Sn<sub>2</sub>STe [R-3m, No. 166] was studied in RPA@r2SCAN, where its structural energy difference relative to the Amm2 form equals -15.79 meV per atom.